- TaVO5 (space group Cmmm): DFT (PBEsol) volume of the conventional unit cell 478.8 Å³, number of formula units Z 4
- Al8Cu2AgNi3 (space group Pm, monoclinic): EAM (force field) (remark: doubtful: it relaxed to a cell whose proportions differ from the given one's by over 8%) conventional cell volume 209.0 Å³, number of atoms in the cell 14
- CaGeTeSe (space group P2/m, monoclinic): DFT (PBEsol) cell volume V 211.1 Å³, number of formula units Z 2
- Mn2MgF8 (space group I422, tetragonal): PBE+U unit cell volume (Z = 2) 275.0 Å³
- Zn2PtTi (space group Fm-3m, cubic): MACE-MPA-0 (machine-learned potential) unit cell volume 235.6 Å³, number of formula units Z 4
- Ga2InS2Se (space group Cm, monoclinic): rVV10 volume of the conventional unit cell (24 atoms) 612.1 Å³
- Pd5Ag2Cu (space group I4/mmm): r2SCAN+SOC volume of the unit cell (Z = 2) 241.1 Å³
- VZr2Hf2Se10 (space group C2/m, monoclinic): rVV10 cell volume V 743.9 Å³, number of atoms in the cell 30